Computed values

Within DFT-r2SCAN, Ag6Zn6Ga intermetallic [#191] is found to have a mean Bader charge (Ag) of -0.19 e, a mean Bader charge (Zn) of 0.15 e and a mean Bader charge (Ga) of 0.24 e.